Crystal; Space group; Theory; Remark; Net magnetic moment [μB per formula unit]
Rh₄TmGe₂; No. 62; r2SCAN meta-GGA; 4f moments left out; 0.00
MgZnS2; P3m1; HSE06 hybrid DFT; -; 0.00
SnZn₂GeP₄; No. 82; r2SCAN meta-GGA; -; 0.00
helvite (Mn₄Be₃Si₃O₁₂S); -; LAK; in its own antiferromagnetic order; 0.00
CrAlGeSe₅; No. 8; r2SCAN+rVV10; -; 0.00
Ti2Zn3Al3; Pmmm; r2SCAN meta-GGA; -; 0.00
IrTa2O6; P42/mnm; r2SCAN meta-GGA; -; 0.00
AlOs₄Si₃; No. 229; r2SCAN meta-GGA; -; 0.00
Mn3PtH; P-4m2; r2SCAN meta-GGA; -; 0.00
BiRu₂Y₅; No. 140; r2SCAN+rVV10; -; 0.00
IrSiAs₃; No. 4; r2SCAN meta-GGA; -; 0.00
BiOF; No. 166; r2SCAN+D4; -; 0.00
AgLu₂; No. 139; r2SCAN meta-GGA; -; 0.00
Co2FeAl; Cmcm; GGA-PBEsol; another spin order may be lower; 4.96
MnNa₄SiF₁₂; No. 166; optB86b-vdW; another spin order may be lower; 3.00
SnRh₄As₃; No. 44; r2SCAN meta-GGA; -; 0.00
MnV₂Si₆; No. 21; r2SCAN meta-GGA; -; 0.97
NiPd₆Fe; No. 123; PBEsol+SOC; -; 5.57
TiScLa₂O₆; No. 14; r2SCAN meta-GGA; -; 1.0
VSnTiS₆; No. 163; DFT-LDA; -; 0.47
Cu₂HoO₄; No. 15; HSE06 hybrid DFT; 4f moments left out; 0.00
VTlCl₃; No. 221; HSE06 hybrid DFT; -; 0.00
PbCo₂Fe; No. 225; GGA-PBEsol; -; 5.57
GaMg₂SbO₆; No. 146; HSE06 hybrid DFT; -; 0.00